[HSEsol] Zn₈HgMg₂₃Te₃₂ in P4̄2m: unit cell volume = 2041 Å³, number of formula units Z = 1, volume per atom = 31.89 Å³
[vdW-DF2] Mg4SnSb in P4/mmm: unit cell volume = 172.9 Å³, number of formula units Z = 1